First-principles data

Within PBE, Sr5Ni17Ge8 [Amm2, no. 38] is found to have a cell volume (Z = 2) of 959.4 Å³ and a volume per atom of 15.99 Å³.

VPt14Zn [P4/mmm, no. 123] was studied in r2SCAN, where its cell volume (Z = 1) equals 240.0 Å³ and its volume per atom equals 15.00 Å³.

Nb14RuPt [Cmmm, no. 65] was studied in r2SCAN, where its cell volume equals 558.7 Å³, its number of formula units Z equals 2 and its volume per atom equals 17.46 Å³.

Within r2SCAN+rVV10, YBiBr6 [R3] is found to have a cell volume (hexagonal axes) of 831.8 Å³, a number of atoms in the cell of 24 and a volume per atom of 34.66 Å³.

Within r2SCAN, CuSn4 [Ccce, no. 68] is found to have a cell volume (20 atoms) of 480.5 Å³.

Within PBEsol, Zr5Al2B3 [R-3m] is found to have a cell volume (hexagonal axes) of 522.5 Å³ and a number of atoms in the cell of 30.

Within LDA, orthorhombic InS [Pnnm] is found to have a cell volume of 177.0 Å³ and a number of formula units Z of 4.

Within rVV10, Ga2Se2Te [R3m, no. 160] is found to have a cell volume (hexagonal axes) of 371.8 Å³ and a number of atoms in the cell of 15.